Calculated properties

With r²SCAN+rVV10, we obtain for Cr₂AlC (0001) [P6₃/mmc]/Sc₂S₃ (001) [Fddd] (remark: this method failed a lab check: work of separation) a W_sep of 2.05 J m-2.